First-principles data

## FeIrRh₃ [Cm]
LDA results
remark: not the ground state; doubtful: it includes the strain energy of another functional's geometry
mixing enthalpy with respect to I4/m FeIr₄ and I4/m FeRh₄: -13.55 meV/atom